r²SCAN predicts that Cu (space group #225) (300 K) has a wavenumber below which vibrational modes carry 50% of the heat current of 140 cm-1 and a wavenumber below which vibrational modes carry 90% of the heat current of 195 cm-1.